Computed values

compound; space group; system; theory; remark; result
barium lanthanum tantalum oxide Ba2LaTaO6; No. 148; hole carriers; r²SCAN + spin-orbit coupling; -; "highest power factor over relaxation time (300 K) 30 ×10¹⁰ W/(m K² s); highest power factor over relaxation time (600 K) 43 ×10¹⁰ W/(m K² s); highest power factor over relaxation time (900 K) 49 ×10¹⁰ W/(m K² s)"
wurtzite InAs; No. 186; hole carriers; HSE06 + spin-orbit coupling; -; "highest power factor over relaxation time (300 K) 4.2 ×10¹⁰ W/(m K² s); highest power factor over relaxation time (600 K) 16 ×10¹⁰ W/(m K² s); highest power factor over relaxation time (900 K) 33 ×10¹⁰ W/(m K² s)"
silver copper aluminum oxide AgCuAl2O4; No. 187; conduction electrons; HSE06 + spin-orbit coupling; -; "highest power factor over relaxation time (300 K) 4.4 ×10¹⁰ W/(m K² s); highest power factor over relaxation time (600 K) 9.8 ×10¹⁰ W/(m K² s); highest power factor over relaxation time (900 K) 13 ×10¹⁰ W/(m K² s)"
CuInTeS; No. 24; hole carriers; HSE06 + spin-orbit coupling; -; "highest power factor over relaxation time (with a coefficient of at least 100 microvolt per K, 300 K) 4.5 ×10¹⁰ W/(m K² s); highest power factor over relaxation time (with a coefficient of at least 100 microvolt per K, 600 K) 30 ×10¹⁰ W/(m K² s)"
strontium titanium nitride SrTiN2; No. 129; hole carriers; r²SCAN + spin-orbit coupling; The undoped crystal's own electrons and holes change the coefficient by 10 μV/K or more up to 10¹⁸ per cm³ at 900 K, and the second set's often at heavier doping and lower temperature too. Those values hang on the gap, and on giving electrons and holes the same relaxation time. r2SCAN usually makes a gap too narrow. HSE06 gives these bands a gap of 1.94 eV; "highest power factor over relaxation time (300 K) 32 ×10¹⁰ W/(m K² s); highest power factor over relaxation time (600 K) 80 ×10¹⁰ W/(m K² s); highest power factor over relaxation time (900 K) 120 ×10¹⁰ W/(m K² s)"
Ba3Sc2O6; I4/mmm; holes; r²SCAN + spin-orbit coupling; -; highest power factor over relaxation time (with a coefficient of at least 100 microvolt per K, 300 K) 7.4 ×10¹⁰ W/(m K² s)
CaLa2PdO6; P21/c; electrons; HSE06 + spin-orbit coupling; -; "highest power factor over relaxation time (300 K) 19 ×10¹⁰ W/(m K² s); highest power factor over relaxation time (600 K) 33 ×10¹⁰ W/(m K² s); highest power factor over relaxation time (900 K) 36 ×10¹⁰ W/(m K² s)"
lanthanum aluminum germanide LaAlGe; No. 109; conduction electrons; r²SCAN + spin-orbit coupling; The undoped crystal's own electrons and holes change the coefficient by 10 μV/K or more up to 10²⁰ per cm³ at 300 K, up to 10²¹ at 600 K and up to 10²¹ at 900 K, and the second set's often at heavier doping and lower temperature too. Those values, of which some even have their sign reversed, hang on the overlap, and on giving electrons and holes the same relaxation time. r2SCAN can close a real gap. HSE06 gives these bands no gap; "highest power factor over relaxation time (300 K) 22 ×10¹⁰ W/(m K² s); highest power factor over relaxation time (600 K) 49 ×10¹⁰ W/(m K² s); highest power factor over relaxation time (900 K) 53 ×10¹⁰ W/(m K² s)"